Calculations on CuRbF$_4$ (No. 189) with r2SCAN meta-GGA yield a maximum local magnetic moment of 1.12 Bohr magnetons, a saturation magnetic polarisation J$_s$ of 0.00 T and a magnetic energy difference ΔE = E$_{other}$ − E$_{FM}$ (lowest-energy other order) of -215 meV per magnetic atom. With r2SCAN meta-GGA, we obtain for Mn$_2$KP$_2$ (No. 164) a maximum local magnetic moment of 3.61 Bohr magnetons, a saturation magnetic polarisation J$_s$ of 0.00 T, a magnitude of the spin polarisation of the Fermi-level density of states of 0.0 % and a magnetic energy difference ΔE = E$_{other}$ − E$_{FM}$ (lowest-energy other order) of -246 meV per magnetic atom. Calculations on Mn$_5$Na$_5$P$_4$N (No. 12) with r2SCAN meta-GGA yield a maximum local magnetic moment of 3.75 Bohr magnetons, a saturation magnetic polarisation J$_s$ of 0.00 T and a magnetic energy difference ΔE = E$_{other}$ − E$_{FM}$ (lowest-energy other order) of -570 meV per magnetic atom. With r2SCAN meta-GGA, we obtain for MnCrAs (No. 166) a maximum local magnetic moment of 3.95 Bohr magnetons, a saturation magnetic polarisation J$_s$ of 0.00 T and a magnetic energy difference ΔE = E$_{other}$ − E$_{FM}$ (lowest-energy other order) of -376 meV per magnetic atom. In experiments on MnCrAs (Cu2Sb type, P4/nmm), the ordered moment is 3.14 μB (for Mn, M(II) site, mainly Mn). With r2SCAN meta-GGA, we obtain for Na$_4$Al$_3$Si$_3$O$_{14}$ (No. 1) (remark: the magnetic order is undecided) a maximum local magnetic moment of 0.33 Bohr magnetons and a saturation magnetic polarisation J$_s$ of 0.03 T. With r²SCAN+U, we obtain for Ni$_2$Mg$_5$O$_8$ (No. 2) a maximum local magnetic moment of 1.00 Bohr magnetons, a saturation magnetic polarisation J$_s$ of 0.16 T and a magnetic energy difference ΔE = E$_{other}$ − E$_{FM}$ (lowest-energy other order) of 3 meV per magnetic atom. Calculations on ZnCo$_2$Ti (No. 225) with r2SCAN meta-GGA yield a maximum local magnetic moment of 1.15 Bohr magnetons, a saturation magnetic polarisation J$_s$ of 0.00 T, a magnitude of the spin polarisation of the Fermi-level density of states of 0.0 % and a magnetic energy difference ΔE = E$_{other}$ − E$_{FM}$ (lowest-energy other order) of -40 meV per magnetic atom. Calculations on VNaK$_3$Br$_6$ (No. 166) with r²SCAN+U yield a maximum local magnetic moment of 2.60 Bohr magnetons, a saturation magnetic polarisation J$_s$ of 0.00 T and a magnetic energy difference ΔE = E$_{other}$ − E$_{FM}$ (lowest-energy other order) of -1 meV per magnetic atom. Calculations on Na2OsCl6 (P21/c) with r2SCAN meta-GGA yield a maximum local magnetic moment of 1.19 Bohr magnetons, a saturation magnetic polarisation J$_s$ of 0.00 T and a magnetic energy difference ΔE = E$_{other}$ − E$_{FM}$ (lowest-energy other order) of 0.0 meV per magnetic atom. Calculations on FeCo$_2$Sb$_3$O$_{12}$ (No. 18) with r²SCAN+U yield a maximum local magnetic moment of 3.93 Bohr magnetons, a saturation magnetic polarisation J$_s$ of 0.00 T and a magnetic energy difference ΔE = E$_{other}$ − E$_{FM}$ (lowest-energy other order) of -117 meV per magnetic atom. With r²SCAN+U, we obtain for V$_4$AlLiO$_6$ (No. 162) a maximum local magnetic moment of 2.14 Bohr magnetons, a saturation magnetic polarisation J$_s$ of 0.00 T and a magnetic energy difference ΔE = E$_{other}$ − E$_{FM}$ (lowest-energy other order) of -581.6 meV per magnetic atom. With r²SCAN+U, we obtain for VCr$_2$O$_6$ (No. 136) a maximum local magnetic moment of 2.09 Bohr magnetons, a saturation magnetic polarisation J$_s$ of 0.67 T, a magnitude of the spin polarisation of the Fermi-level density of states of 100 % and a magnetic energy difference ΔE = E$_{other}$ − E$_{FM}$ (lowest-energy other order) of 25 meV per magnetic atom. Calculations on MnMo$_6$ (No. 148) with r2SCAN meta-GGA yield a maximum local magnetic moment of 3.28 Bohr magnetons, a saturation magnetic polarisation J$_s$ of 0.00 T, a magnitude of the spin polarisation of the Fermi-level density of states of 0.0 % and a magnetic energy difference ΔE = E$_{other}$ − E$_{FM}$ (lowest-energy other order) of -5.6 meV per magnetic atom. With DFT (PBE), we obtain for CuNiMn$_2$Sb$_2$ (No. 115) a maximum local magnetic moment of 3.84 Bohr magnetons, a saturation magnetic polarisation J$_s$ of 0.94 T, a magnitude of the spin polarisation of the Fermi-level density of states of 5 % and a magnetic energy difference ΔE = E$_{other}$ − E$_{FM}$ (lowest-energy other order) of 47 meV per magnetic atom. Calculations on Rb2CoPdCl6 (P4/mmm) with r²SCAN+U+rVV10 yield a maximum local magnetic moment of 2.57 Bohr magnetons, a saturation magnetic polarisation J$_s$ of 0.00 T and a magnetic energy difference ΔE = E$_{other}$ − E$_{FM}$ (lowest-energy other order) of -64 meV per magnetic atom. With r²SCAN+U, we obtain for Cs2CoO3 (Cc) (remark: the magnetic order is undecided) a maximum local magnetic moment of 1.98 Bohr magnetons, a saturation magnetic polarisation J$_s$ of 0.24 T and a magnetic energy difference ΔE = E$_{other}$ − E$_{FM}$ (lowest-energy other order) of 0.0 meV per magnetic atom.